Simulation summary

r2SCAN+rVV10 with HSE06 band edges run on KBiS2 [R-3m], Bi on S's site, in the growth that favours it most (remark: further charges may be stable) finished: E_form at the VBM (q = +3) = -0.71 eV, E_form at the VBM (q = +2) = 0.19 eV, E_form at the VBM (q = +1) = 1.06 eV, E_form at the VBM (q = 0) = 2.01 eV, E_form at the VBM (q = -1) = 3.05 eV